Pr3Si2O8Cl (space group C2/c, No. 15) (temperature: 300 K) was studied in r²SCAN, where its phonon frequency below which 50% of the heat is carried for a grain size of 100 nm equals 67 cm⁻¹ and its phonon frequency below which 90% of the heat is carried for a grain size of 100 nm equals 405 cm⁻¹.

Within r²SCAN, Ta5Au (space group Cmmm) is found to have a formation energy per atom of -0.03 eV/atom.

Within r²SCAN, Na5Sm4Si4O16F (space group I-4, No. 82) is found to have a bulk modulus B of 109 GPa.

kawazulite (Bi2SeTe2) was studied in optB88-vdW, where its formation energy per atom equals -0.34 eV/atom. In the lab, Bi2SeTe2 (R-3m) shows a formation enthalpy of -112 kJ/mol, or -0.232 eV/atom.

Rb2BeCl4 (space group P21/m, No. 11) was studied in r2SCAN+rVV10, where its electron effective mass along an axis tilted 8 degrees from [10−1] equals 0.42 m_e and its electron effective mass perpendicular to that direction equals 0.44 m_e.

Electron transport in NaBa3TaO6 (space group R-3c, No. 167) was studied in HSE06 + SOC, where its S (900 K, doping 1e+18 cm⁻³) equals -715 μV/K, its S (900 K, doping 1e+19 cm⁻³) equals -516 μV/K, its S (900 K, doping 1e+20 cm⁻³) equals -319 μV/K and its S (900 K, doping 1e+21 cm⁻³) equals -123 μV/K.

Within HSEsol, SrZn15SnGe15Sb32 (space group P-4, No. 81) is found to have a formation energy per atom of -0.02 eV/atom.

the Ge(100) [Fd-3m]/Ba2CaWO6(001) [I4/m] interface was studied in r2SCAN+rVV10, where its interface separation energy equals 1.33 J/m², its d_min (film–substrate) equals 1.86 Å and its interfacial dipole energy equals 2.87 eV.

Within DD-RSH-CAM with spin-orbit coupling, Mg3ZnTe4 (space group P-43m, No. 215) is found to have a calculated energy gap of 3.18 eV.

Within r²SCAN, half-Heusler NbRhSn is found to have a ΔE (ZrBeSi-type phase − this phase) of 178 meV/atom.

Within r2SCAN + SOC, PdZr2S4 (space group Cm, No. 8) is found to have a r²SCAN bandgap including SOC of 0.61 eV.

Within r²SCAN, SrIrGa4 (space group Cmcm) is found to have a calculated energy gap of 0.00 eV.

C12H10B2N2O2 (space group P21/c) was studied in r2SCAN+rVV10, where its C46 equals 3.8 GPa.

Within r2SCAN+U, NiSO4 (space group Cmcm, No. 63) (temperature: 600 K) is found to have a lattice thermal conductivity κL in the a direction of 6.3 W/m·K, a lattice thermal conductivity along [010] of 4.6 W/m·K and a κ_lat (c axis) of 4.7 W/m·K.

ScLuS3 (space group Pnma) was studied in PET-OMAD-S (machine-learned potential), where its formation energy per atom equals -1.82 eV/atom.

Within r2SCAN+rVV10 with HSE06 band edges, W on Mo's site in 3R-MoSe2 (space group R3m) (in the growth that favours it most) (remark: further charges may be stable) is found to have a formation energy ΔEf with the Fermi level at the center of the bandgap of 0.02 eV.

Within r²SCAN, LiPdIO6 (space group P-31c, No. 163) is found to have a valence-band hole effective mass within the ab plane of 4.9 m_e and a hole effective mass along c of 2.4 m_e.

Within GGA-PBEsol, BaHfV2O8 (space group P-3m1, No. 164) is found to have a bulk modulus B of 70 GPa.

amorphous SiBaYOx (Si:Ba:Y = 53:38:9) was studied in r2SCAN+rVV10 (remark: a learned potential made the glass), where its density ρ equals 4.064 g/cc, its modulus of elasticity in tension equals 57.812 GPa, its average number of nearest neighbors per cation equals 5.641, its average bond length equals 2.312 Å and its energy of formation from the elements equals -3.243 eV/atom.

Ag(001) on GaPO4(01−12) (berlinite structure) was studied in r2SCAN+rVV10 with HSE06 band edges, where its n-SBH equals 2.35 eV.

Within HSE06+BSE, MgB2GeO6 (space group R-3, No. 148) (P = 4 GPa) is found to have an EB of the lowest-lying direct exciton of 0.876 eV, an optical gap (lowest bright exciton) of 6.173 eV, a threshold energy for strong absorption (10 per micrometer) of 6.045 eV, a 589 nm reflectivity of 8.631 % and a n at 589 nm of 1.832.

Within r2SCAN+rVV10, CH3ClN4O4 (space group P21/c, No. 14) is found to have a hole effective mass along a of 5.6 m_e.

Within r²SCAN, HfPdGa2 (space group P4/mmm) is found to have an avg. Bader vol. (Hf) of 13.8 Å^3, an avg. Bader vol. (Pd) of 19.4 Å^3 and an avg. Bader vol. (Ga) of 16.2 Å^3.

RaFe2Se3 (space group Pm) was studied in HSE, where its calculated Eg^dir equals 2.07 eV and its calculated band-gap energy (incl. SOC) equals 1.99 eV.